formula; symmetry; functional; maximum hole effective mass over all directions [m_e]; mdh* [m_e]; valence band effective density of states Nv at 300 K [per cm³]
CuSi2P3; No. 44; HSE06 + SOC; 2.8; 0.91; 2.2e+19